First-principles data

Task: estimate the a learned potential, harmonic, on a structure that the potential relaxed and DFT didn't result for Na2LiMnF5 in Ima2.
Answer: ratio of the lowest phonon gap's upper edge to its lower (1 if there is no gap) by a learned potential 1, zero-point energy by a learned potential 47.6 meV per atom and vibrational entropy at 298 K by a learned potential 227.7 J/(mol K)

Q: What does PET-MAD, harmonic, on a structure that the potential relaxed and DFT didn't give for Ir2PdGe in Cm?
A: The ratio of the lowest phonon gap's upper edge to its lower (1 if there is no gap) by a learned potential is 1.11, the zero-point energy by a learned potential is 25.4 meV per atom and the vibrational entropy at 298 K by a learned potential is 152.4 J/(mol K).

Q: What does PET-MAD, harmonic, on a structure that the potential relaxed and DFT didn't give for TaCN3 in P63/m?
A: The ratio of the lowest phonon gap's upper edge to its lower (1 if there is no gap) by a learned potential is 1.05, the zero-point energy by a learned potential is 111.5 meV per atom and the vibrational entropy at 298 K by a learned potential is 69.5 J/(mol K).

Task: estimate the a learned potential, harmonic, on a structure that the potential relaxed and DFT didn't result for spinel CdGa2O4 in Fd-3m.
Answer: ratio of the lowest phonon gap's upper edge to its lower (1 if there is no gap) by a learned potential 1.03, zero-point energy by a learned potential 67.4 meV per atom and vibrational entropy at 298 K by a learned potential 131.6 J/(mol K)

Q: What does PET-MAD, harmonic, on a structure that the potential relaxed and DFT didn't give for MoGa2Si in C2/c?
A: The ratio of the lowest phonon gap's upper edge to its lower (1 if there is no gap) by a learned potential is 1, the zero-point energy by a learned potential is 37.6 meV per atom and the vibrational entropy at 298 K by a learned potential is 123.6 J/(mol K).

Task: estimate the a learned potential, harmonic, on a structure that the potential relaxed and DFT didn't result for LaTaO4 in C2/c.
Answer: ratio of the lowest phonon gap's upper edge to its lower (1 if there is no gap) by a learned potential 1.03, zero-point energy by a learned potential 65.3 meV per atom and vibrational entropy at 298 K by a learned potential 123.6 J/(mol K)

Q: What does PET-MAD, harmonic, on a structure that the potential relaxed and DFT didn't give for Nb5N4 in Pm?
A: The ratio of the lowest phonon gap's upper edge to its lower (1 if there is no gap) by a learned potential is 1.32, the zero-point energy by a learned potential is 67.5 meV per atom and the vibrational entropy at 298 K by a learned potential is 164.7 J/(mol K).

Task: estimate the PET-MAD, harmonic, on a structure that the potential relaxed and DFT didn't result for SbSiSe4 in C2/m.
Answer: ratio of the lowest phonon gap's upper edge to its lower (1 if there is no gap) by a learned potential 1.21, zero-point energy by a learned potential 30.5 meV per atom and vibrational entropy at 298 K by a learned potential 228.6 J/(mol K)

Q: What does a learned potential, harmonic, on a structure that the potential relaxed and DFT didn't give for NaPd3Hg4Tl in P6/mmm (element: Na)?
A: The ratio of the lowest phonon gap's upper edge to its lower (1 if there is no gap) by a learned potential is 1, the zero-point energy by a learned potential is 17.8 meV per atom, the vibrational entropy at 298 K by a learned potential is 439.2 J/(mol K), the mean frequency of Na's vibrations by a learned potential is 89 cm⁻¹ and the root-mean-square displacement of Na along one axis at 298 K by a learned potential is 0.228 Å.

Q: What does PET-MAD, harmonic, on a structure that the potential relaxed and DFT didn't give for Zn2O(CN2) in P-4m2?
A: The ratio of the lowest phonon gap's upper edge to its lower (1 if there is no gap) by a learned potential is 1.19, the zero-point energy by a learned potential is 88.8 meV per atom and the vibrational entropy at 298 K by a learned potential is 117.0 J/(mol K).

Q: What does a learned potential, harmonic, on a structure that the potential relaxed and DFT didn't give for Cu2HgSiS4 in Pmn21 (element: Hg)?
A: The ratio of the lowest phonon gap's upper edge to its lower (1 if there is no gap) by a learned potential is 1.2, the zero-point energy by a learned potential is 42.4 meV per atom, the vibrational entropy at 298 K by a learned potential is 248.8 J/(mol K), the mean frequency of Hg's vibrations by a learned potential is 62 cm⁻¹ and the root-mean-square displacement of Hg along one axis at 298 K by a learned potential is 0.135 Å.

Q: What does a learned potential, harmonic, on a structure that the potential relaxed and DFT didn't give for CsSb2S4 in P-1?
A: The ratio of the lowest phonon gap's upper edge to its lower (1 if there is no gap) by a learned potential is 1.03, the zero-point energy by a learned potential is 31.1 meV per atom and the vibrational entropy at 298 K by a learned potential is 261.8 J/(mol K).

Q: What does a learned potential, harmonic, on a structure that the potential relaxed and DFT didn't give for HgTaHS2 in P-6m2 (element: Ta)?
A: The ratio of the lowest phonon gap's upper edge to its lower (1 if there is no gap) by a learned potential is 1.25, the zero-point energy by a learned potential is 78.7 meV per atom, the vibrational entropy at 298 K by a learned potential is 140.5 J/(mol K) and the mean frequency of Ta's vibrations by a learned potential is 171 cm⁻¹.

Task: estimate the a learned potential, harmonic, on a structure that the potential relaxed and DFT didn't result for Ca2In2S5 in P-3m1.
Answer: ratio of the lowest phonon gap's upper edge to its lower (1 if there is no gap) by a learned potential 1.13, zero-point energy by a learned potential 38.0 meV per atom and vibrational entropy at 298 K by a learned potential 271.8 J/(mol K)

Task: estimate the a learned potential, harmonic, on a structure that the potential relaxed and DFT didn't result for TiBe in Pm-3m.
Answer: ratio of the lowest phonon gap's upper edge to its lower (1 if there is no gap) by a learned potential 1.39, zero-point energy by a learned potential 63.3 meV per atom and vibrational entropy at 298 K by a learned potential 37.6 J/(mol K)

Task: estimate the PET-MAD, harmonic, on a structure that the potential relaxed and DFT didn't result for Ca2La2O5 in P-3.
Answer: ratio of the lowest phonon gap's upper edge to its lower (1 if there is no gap) by a learned potential 1, zero-point energy by a learned potential 48.9 meV per atom and vibrational entropy at 298 K by a learned potential 219.6 J/(mol K)

Q: What does PET-OMat, harmonic, on a structure that the potential relaxed and DFT didn't give for La2TiAu4O2 in I4/mmm?
A: The ratio of the lowest phonon gap's upper edge to its lower (1 if there is no gap) by a learned potential is 1.09, the zero-point energy by a learned potential is 27.8 meV per atom and the vibrational entropy at 298 K by a learned potential is 362.7 J/(mol K).

Task: estimate the PET-MAD, harmonic, on a structure that the potential relaxed and DFT didn't result for Bi2Ge2S5 in Pnma.
Answer: ratio of the lowest phonon gap's upper edge to its lower (1 if there is no gap) by a learned potential 1, zero-point energy by a learned potential 28.9 meV per atom and vibrational entropy at 298 K by a learned potential 337.5 J/(mol K)

Task: estimate the a learned potential, harmonic, on a structure that the potential relaxed and DFT didn't result for Na2Ge(OH)6 in P-3.
Answer: ratio of the lowest phonon gap's upper edge to its lower (1 if there is no gap) by a learned potential 1.08, zero-point energy by a learned potential 169.7 meV per atom and vibrational entropy at 298 K by a learned potential 202 J/(mol K)

Q: What does PET-OMat, harmonic, on a structure that the potential relaxed and DFT didn't give for PrZrCl7 in P21/c?
A: The ratio of the lowest phonon gap's upper edge to its lower (1 if there is no gap) by a learned potential is 1.06, the zero-point energy by a learned potential is 28.9 meV per atom and the vibrational entropy at 298 K by a learned potential is 341.1 J/(mol K).

Q: What does PET-MAD, harmonic, on a structure that the potential relaxed and DFT didn't give for In3AsS6 in P-1?
A: The ratio of the lowest phonon gap's upper edge to its lower (1 if there is no gap) by a learned potential is 1, the zero-point energy by a learned potential is 33.7 meV per atom and the vibrational entropy at 298 K by a learned potential is 331 J/(mol K).

Q: What does PET-OMat, harmonic, on a structure that the potential relaxed and DFT didn't give for MnGeS3 in C2221?
A: The ratio of the lowest phonon gap's upper edge to its lower (1 if there is no gap) by a learned potential is 1.09, the zero-point energy by a learned potential is 39.2 meV per atom and the vibrational entropy at 298 K by a learned potential is 152.5 J/(mol K).

Task: estimate the a learned potential, harmonic, on a structure that the potential relaxed and DFT didn't result for Hf4BN3 in Pm-3m.
Answer: ratio of the lowest phonon gap's upper edge to its lower (1 if there is no gap) by a learned potential 1.97, zero-point energy by a learned potential 63.5 meV per atom and vibrational entropy at 298 K by a learned potential 169.6 J/(mol K)

Q: What does PET-MAD, harmonic, on a structure that the potential relaxed and DFT didn't give for KPb2F5 in P21/c (element: F)?
A: The ratio of the lowest phonon gap's upper edge to its lower (1 if there is no gap) by a learned potential is 1, the zero-point energy by a learned potential is 28.0 meV per atom, the vibrational entropy at 298 K by a learned potential is 304.0 J/(mol K), the mean frequency of F's vibrations by a learned potential is 186 cm⁻¹ and the mean force constant of F by a learned potential is 45 N/m.